Simulation summary

crystal; space group; method; width of hyperbolic range [eV]; mean interband ε2 from 800 to 2500 nm
La2NiRh3; R-3m; r2SCAN; 0.00; 46